Compound & Symmetry & Method & Unit cell volume [Å³] & Number of atoms in the cell \\
\hline
CsCl-type LaAg & - & r2SCAN & 55.56 & 2 \\
Y2CrFe3Co2C2 & No. 69 & PET-OMat-S (machine-learned potential) & 495.2 & 40 \\